Q: What does phonons alone in r2SCAN, at 300 K give for KPd6Se2 (space group P4/mmm)?
A: The r2SCAN electron mean free path at 300 K is 2.9 nm.

Task: estimate the phonons alone in r2SCAN, at 300 K result for Zn$_4$Nd (space group Cmcm).
Answer: r2SCAN electron mean free path at 300 K 6.1 nm

Q: What does phonons alone in r2SCAN, at 300 K give for Sn$_4$As$_3$ (space group R-3m)?
A: The r2SCAN electron mean free path at 300 K is 8.5 nm.

Task: estimate the phonons alone in r2SCAN, at 300 K result for Be$_4$Ni$_3$Co (space group Im-3m).
Answer: r2SCAN electron mean free path at 300 K 43.8 nm

Q: What does phonons alone in r2SCAN, at 300 K give for Sn$_4$Y$_5$ (space group Cmce)?
A: The r2SCAN electron mean free path at 300 K is 6.5 nm.